Calculated properties

| Formula | Space group | System | Theory | MLIP molecular adsorption energy of H₂ (MLIP-relaxed structures) [eV] |
|---|---|---|---|---|
| Mn3InC | Pm-3m | (100) surface | PET-MAD | -0.61 |